rhombohedral Fe3 Te4 (R-3), S_Te center (3-fold site), on 1 of 16 sublattice sites
functional: r²SCAN
density of states N(E) averaged over approximately E_F ± 0.4 eV: 0.572 states/eV per atom
spin polarisation in the vicinity of the Fermi level: 5.44 %
net μ_spin per cell: 29 Bohr magnetons
max. atomic spin moment m_s: 2.731 Bohr magnetons

trirutile Ta2VO6
functional: HSE
max abs(m) in V atomic spheres: 2.17 Bohr magnetons

orthorhombic Ag1 Ir1 Mg3 (Cmcm)
functional: r²SCAN
Re(ε) at 633 nm: -9.1
imaginary part of the dielectric function at 633 nm: 12

trigonal F6 In1 Mo1 Pb1 (P-31c)
functional: r2SCAN+U
site-averaged Mo spin moment (incl. induced contributions): 3 Bohr magnetons